Formula & Space group & Method & Electron density of states mass [m_e] & Effective density of conduction states at 300 K [per cm³] & Distance to the next conduction band [eV] & Hole mass [m_e] & Hole density of states mass [m_e] & Effective density of valence states at 300 K [per cm³] \\
\hline
C$_{4}$H$_{10}$N$_{4}$Si & P2$_{1}$, No. 4 & r²SCAN+rVV10 & 17 & 1.7e+21 & 0.00 & 17 & 20 & 2.3e+21 \\